Calculated properties

We ran r²SCAN with the gap of G0W0@r²SCAN, with independent particles on In4GaN5 (space group Cmc21) (gap: G0W0, wavelength: 193, period: 100, width: 30, height: 150) and found that its film RI at 193 nm is 2.17 and its extinction coefficient k of the film at 193 nm is 1.23.